First-principles data

r2SCAN run on Cu₂BaGe₂ [I4/mmm, tetragonal] finished: 5p-projected electron count per Ba site in the occupied bands = 6.0, mean energy of the filled barium 5p states measured from the Fermi level = -13.07 eV, 3d-projected electron count per Cu site in the occupied bands = 9.7, mean energy of the filled copper 3d states measured from the Fermi level = -3.10 eV, 4s-projected electron count per Ge site in the occupied bands = 1.6, mean energy of the filled germanium 4s states measured from the Fermi level = -8.33 eV
r²SCAN+U run on In₇FeCu₁₆O₃₂ [C2, monoclinic] finished: maximum on-site magnetic moment = 4.04 μB, μ_0M_s = 0.00 T, magnetic energy difference ΔE = E_other − E_FM (lowest-energy other order) = -21 meV per magnetic atom